Simulation summary

According to DFT (r2SCAN), Ca2ZrTiSi2O10 in P-1 (at 600 K) has a median free path of the heat carriers of 2.0 nm, a thermal-conductivity-weighted median phonon group velocity of 3.5 km s⁻¹ and a median relaxation time of heat-carrying phonons of 0.67 ps.
At the DFT (r2SCAN) level, Al substituting for Ge (next to 5 Ge, 2 Mo and 3 Ti) in TiMo2Ge6 in C222 (1 in 24) shows an a-axis length of 4.886 angstrom, a lattice parameter b of 8.425 angstrom, a lattice constant c of 6.670 angstrom, an avg. dopant–NN distance (10 neighbors) of 2.733 angstrom and a volume change per atom of -0.067 %.
At the DD-RSH-CAM level, In on Cd's site in MgCd4S5 in R3m (site 3a at 0 0 0.8) shows a charge-state transition level (+/0) referenced to the VBM of 3.02 eV and a charge-state transition level (+/0) under the CBM of 0.04 eV.
According to DFT (r2SCAN), In3Ni5Ge2 in Cmcm, No. 63 has a width of the hyperbolic frequency range of 0.00 eV and an interband ε2 averaged over 800–2500 nm of 30.
At the r²SCAN with HSE06 band edges level, Sn on Bi's site in monazite-type BiPO4 in P21/c (in the growth that favours it most) shows a defect formation energy of the 0 charge state for EF at the valence band edge of 1.59 eV and a defect formation energy of the -1 charge state for EF at the valence band edge of 3.80 eV.
According to DFT (r2SCAN), PaK2Si3O9 in P6_3/m, No. 176 has a modulus of the Pa atomic spin moment with SO coupling of 0.75 μ_B.
According to r²SCAN+U, SrGeMoO5 in C2/c (remark: elastically unstable) has a C44 of -0.5 GPa, a C55 of 83.0 GPa, a C66 of 38.7 GPa, a C15 of 44.0 GPa, a C25 of 18.9 GPa and a C35 of -27.4 GPa.
At the r²SCAN+rVV10 shifted to the HSE06 gap level, C12H18BrN4O3Re in P-1, No. 2 shows a principal refractive index at 589 nm (axis inclined 26° to c) of 1.76, a refractive index for 589 nm light polarised at an angle of 16° to the a-axis of 1.88 and a refractive index n at 20° from [010] (λ = 589 nm) of 1.88.
At the DFT (r2SCAN) level, the (110) surface of Al2Ni6Tm3 in Im-3m, No. 229 (top layer 2 Tm, then 5 Ni) shows a WF of 3.41 eV.
According to DFT (r2SCAN), RuZr2B6 in Pbam, No. 55 has an interband ε2 averaged over 800–2500 nm of 42.
According to r²SCAN+rVV10, C5H11Cl3GaN in P-1, No. 2 has an electron effective mass of 1.20 m_e.
At the DFT-PBEsol level, CoIrMoW in Pmmm, No. 47 (-1.2% (001) biaxial strain) shows an average DOS within approximately ±0.2 eV of the Fermi level of 0.590 states/eV per atom, a mean Fermi speed of 5.637 10⁵ m/s, a total energy per atom referenced to zero strain of 7.081 meV per atom and an average in-plane stress (tensile positive) of -6.790 GPa.
According to r²SCAN+rVV10, Sr(OH)Br·4H2O in P-1, No. 2 has an EFG tensor eigenvalue Vzz for Sr of 5.03 ×10²¹ V/m², an EFG asymmetry (Sr) of 0.50, a magnitude of the Sr quadrupole coupling constant of 37.1 MHz, a highest pure quadrupole resonance frequency of strontium of 6.05 MHz, an EFG tensor eigenvalue Vzz for Br of 2.98 ×10²¹ V/m² and an EFG asymmetry (Br) of 0.36.
At the PBEsol+DMFT level, MnS2 in P6_3mc, No. 186 shows a max. long-lived d moment (PM state) of 2.820 μ_B and a maximum instantaneous local moment of a d shell of 3.111 μ_B.
According to DFT (r2SCAN), Zn3Ag4Zr2 in Fmmm, No. 69 (remark: elastically unstable) has a C11 of 219 GPa, a C12 of 72.4 GPa, a C13 of 65.3 GPa, a C22 of 207 GPa, a C23 of 89.2 GPa and a C33 of 207 GPa.
At the r²SCAN+rVV10 level, BaAuBi in P-6m2 shows a density ρ of 9.23 g/cc, a formation energy ΔEcp relative to the most competing phases of 27 meV per atom, a crystal binding energy relative to isolated atoms of 3.75 eV atom⁻¹ and an electronic density of states at the Fermi level N(EF) of 0.09 per eV per atom.